r2SCAN run on strontium lanthanum chromium oxide Sr₂LaCr₃O₈ (P4/mmm) finished: net magnetisation per formula unit = 0.00 μ_B
r2SCAN+U run on CaW₂O(PO₄)₂ (Pnma) finished: magnetic moment = 0.00 μB/formula unit
r2SCAN run on GeSiON₂ (Cm) finished: net magnetic moment = 0.00 μB per formula unit
r2SCAN+rVV10 run on parkerite (Ni₃Bi₂S₂) finished: net moment = 0.00 μB/formula unit
r2SCAN+rVV10 run on Sr₂Si₅N₈ (Pmn2₁) finished: total spin moment = 0.00 μB per formula unit
r2SCAN run on TiNb₄NiSn₂ intermetallic (I4/mcm) finished: magnetic moment = 0.00 μB/formula unit
r2SCAN run on barium calcium nitride Ba₂Ca₄N (I4/mmm) finished: net moment = 0.00 μB/formula unit
LDA run on Fe6CoNi3 (Amm2) (remark: another spin order may be lower) finished: total moment μ_tot = 16.12 μB per formula unit
r2SCAN+rVV10 run on hafnium titanium selenide HfTi₄Se₁₀ (P-3m1) finished: net magnetic moment = 0.00 μB/formula unit
r2SCAN+U run on magnesium titanium oxide MgTi₂O₄ (P1) finished: total moment μ_tot = 0.50 μB per formula unit
r2SCAN run on Sc₅WRu₆ intermetallic (Cmmm) finished: net magnetic moment = 0.00 μB/formula unit
r2SCAN run on Fe2BiO (P21/m) finished: magnetic moment = 0.00 μB per formula unit